Ba₂BiSbO₆ (No. 12), uniaxial strain ε = +3% along [100] by DFT (r2SCAN) → frequency of the lowest Γ-point optical mode (negative values denote imaginary frequencies) -57.30 1/cm, average electronic part of the relative permittivity 4.925, long-wavelength index of refraction (isotropic average) 2.219
V₂Mo₂O₁₁ (No. 166) by r2SCAN+U → E_f(V_O) at the surface 2.74 eV
K₂CoBr₅ (No. 107) by r2SCAN+U+rVV10 → mn* parallel to the (001) plane 0.63 mₑ, electron effective mass along the c axis 14 mₑ
In7GaP8 (F-43m), (331) surface by r2SCAN+rVV10 (remark: may be polar) → surface formation energy 1.04 J/m^2
Tl₂BaPuBr₈ (No. 10) by hybrid DFT (HSE06) → theoretical minimum direct band gap 1.15 eV
Tl₃Nd₂DyS₆ (No. 12) by r2SCAN+rVV10 → electron effective mass 0.98 mₑ
NiAl₄ (No. 87) by BLYP → theoretical band gap 0.00 eV
Mg₂FeV₃O₁₁ (No. 2) by r2SCAN+U → E above hull 4 meV per atom, theoretical density 3.49 g/cm^3
Li3BiMg2O6 (C2/m) by DFT (r2SCAN) → E above hull 0.0 meV per atom, atomisation energy per atom 4.40 eV atom⁻¹, theoretical density 5.21 g/cm^3, E_form (SOC) -2.074 eV atom⁻¹
AgAlP₂S₆ (No. 43), S vacancy, 16b position, fractional coordinates 0.03, 0.27, 0.66, optimal growth conditions for forming the defect by r2SCAN with HSE06 band edges (remark: further charges may be stable) → E_f(q = 0, EF = E_VBM) 0.63 eV
BaSc₅Au₆Ge₆ (No. 157) by a learned potential, on a structure that the potential relaxed and DFT didn't → volume after relaxation with a machine-learning interatomic potential instead of DFT 19.42 Å^3/atom, formation energy from a machine-learning potential on its own relaxed structure without DFT relaxation -0.658 eV atom⁻¹, MLP-predicted formation energy with respect to competing phases for a structure relaxed by the MLP only, without DFT 90 meV per atom
Zr₂Ni₆Ge (No. 164) by DFT (r2SCAN) → ε2 at 0.5 eV excluding the intraband (Drude) term 78, ε2 at 0.75 eV excluding the intraband (Drude) term 50, ε2 at 1 eV excluding the intraband (Drude) term 40, ε2 at 1.25 eV excluding the intraband (Drude) term 34, ε2 at 1.5 eV excluding the intraband (Drude) term 34, ε2 at 2 eV excluding the intraband (Drude) term 26
Ni3In4 (C2/m) by DFT (r2SCAN) → C11 119 GPa, C12 57.8 GPa, C13 80.7 GPa, C22 134 GPa, C23 73.5 GPa, C33 139 GPa
Ag₂GaAlS₄ (No. 82), 300 K by DFT (r2SCAN) → median mean free path (MFP) of heat-conducting phonons 12 nm, median group speed of heat-conducting phonon modes 1.6 km/s, median relaxation time of heat-carrying phonons 7.7 ps
EuCO₂Cl (No. 12) by DFT (r2SCAN) → n(Eu 5d) per atom summed over filled states 0.9, centre of gravity of the occupied Eu 5d states with respect to the top of the valence band -5.91 eV, n(Eu 4f) per atom summed over filled states 6.8, centre of gravity of the occupied Eu 4f states with respect to the top of the valence band -0.15 eV, n(C 2p) per atom summed over filled states 1.5, centre of gravity of the occupied C 2p states with respect to the top of the valence band -8.30 eV
Lu₂Ti₄O₁₁ (No. 15), O vacancy, 8f position, fractional coordinates 0.13, 0.2, 0.95, synthesis conditions most favouring the defect by r2SCAN with HSE06 band edges (remark: further charges may be stable) → E_f(q = +2, EF = E_VBM) -5.37 eV, E_f(q = +1, EF = E_VBM) -1.78 eV, E_f(q = 0, EF = E_VBM) 2.08 eV